formula & symmetry & method & result \\
\hline
YZnSn2 & P4/mmm & r2SCAN meta-GGA & imaginary part of the dielectric constant due to interband transitions at 0.5 eV 88; imaginary part of the dielectric constant due to interband transitions at 0.75 eV 55; imaginary part of the dielectric constant due to interband transitions at 1 eV 35; imaginary part of the dielectric constant due to interband transitions at 1.25 eV 27; imaginary part of the dielectric constant due to interband transitions at 1.5 eV 23; imaginary part of the dielectric constant due to interband transitions at 2 eV 18 \\
Ba₃Cr₂H₁₂ & P3̄m1 & r2SCAN meta-GGA & Weiss constant θ 2.4 K \\
YIr₂Ga₃ & Cmcm & r2SCAN meta-GGA & E_f -0.72 eV/atom \\
NaSbO₂ & C2/c & vdW-DF2 & mean atomic volume 16.4 Å3/atom \\